Simulation summary

Na$_3$USb$_3$Se$_8$ in R-3m by r²SCAN+rVV10 → cohesive energy 3.50 eV/atom, density 5.32 g/cm³, formation energy with spin-orbit coupling -0.866 eV/atom
AgNCO in Cmcm by AFQMC → cohesive energy 4.049 eV/atom
B2 CeHg by DFT-r2SCAN → cohesive energy 2.61 eV/atom, density 9.87 g/cm³
Ba$_4$N in P-1 by r²SCAN+rVV10 → cohesive energy 3.08 eV/atom, density 3.88 g/cm³